aluminum chromate in P2₁/c, monoclinic by r²SCAN → conventional cell volume 909.2 Å³, number of formula units Z 4, volume per atom 13.37 Å³
K2CuNbS4 in Fddd by vdW-DF3-opt2 → cell volume V 1619 Å³, number of formula units Z 8, volume per atom 25.30 Å³
Ag2SiO3 in Pmmn by SevenNet-0 (machine-learned potential) → unit-cell volume 159.2 Å³, number of atoms in the cell 12
Ag₃CuNi₂ in Amm2, orthorhombic by MACE-MPA-0 (machine-learned potential) → cell volume (Z = 2) 176.3 Å³
AlMo5W3 in Imm2 by SOGGA → volume of the unit cell (18 atoms) 274.8 Å³, volume per atom 15.27 Å³
Zr₂SrBaO₆ in I4̄2m, tetragonal by MACE-MPA-0 (machine-learned potential) → volume of the unit cell 298.2 Å³, number of atoms in the cell 20
Mo₂MnBa₃O₉ in C2, monoclinic by r2SCAN+U → unit cell volume 414.3 Å³, number of atoms in the cell 30
calcium fluoride in P4₂/mnm, tetragonal by GGA-PBE → cell volume V (Z = 2) 98.25 Å³, volume per atom 16.38 Å³
Pt₄Ta₃HfSi₄ in Pm, monoclinic by r²SCAN → unit cell volume (12 atoms) 183.3 Å³
Al₄Rh₅Ti in P4/mmm, tetragonal by r²SCAN → unit cell volume (10 atoms) 135.3 Å³, volume per atom 13.53 Å³
Mn2Ru4Al3In3 in I4/mmm by HSE → cell volume 377.0 Å³, number of formula units Z 2, volume per atom 15.71 Å³
KCsCl₂ in P4/mmm, tetragonal by PET-MAD-S 1.6 (machine-learned potential) → conventional cell volume 127.3 Å³, number of atoms in the cell 4
VRbF₃ in Pm3̄m, cubic by HSE → cell volume V 73.95 Å³, number of formula units Z 1, volume per atom 14.79 Å³
C₈H₁₁ClCuN₂O₃S in P1̄, triclinic by r2SCAN+rVV10 → volume of the conventional unit cell (54 atoms) 515.2 Å³
1T-zirconium disulfide in P3̄m1, trigonal by BEEF-vdW → unit cell volume (Z = 1) 74.31 Å³
δ-tungsten carbide by PET-OMat-S (machine-learned potential) → cell volume (Z = 1) 21.16 Å³, volume per atom 10.58 Å³
Ga₄SiGeSe₂ in I4̄, tetragonal by HISS → unit cell volume 370.8 Å³, number of formula units Z 2
ZrY₂PbO₆ in R3, rhombohedral by r2SCANh → unit-cell volume (hexagonal axes, 30 atoms) 435.9 Å³, volume per atom 14.53 Å³
Ba2Cu5Si2 in C2/m by r²SCAN → unit cell volume (18 atoms) 386.5 Å³, volume per atom 21.47 Å³
TiSmO₃Cl in C2/m, monoclinic by r2SCAN+rVV10 → volume of the unit cell (Z = 4) 368.2 Å³
AlGeTe3 in P-31m by r2SCAN+rVV10 → conventional cell volume 298.5 Å³, number of formula units Z 2, volume per atom 29.85 Å³
B2 ScMg in Pm-3m by r2SCAN+SOC → unit cell volume (Z = 1) 46.58 Å³
AlInYLa in Imm2, orthorhombic by r2SCAN+SOC → volume of the conventional unit cell 217.8 Å³, number of atoms in the cell 8
NbTaLi₂O₆ in P4mm, tetragonal by GGA-PBE → unit cell volume 127.5 Å³, number of atoms in the cell 10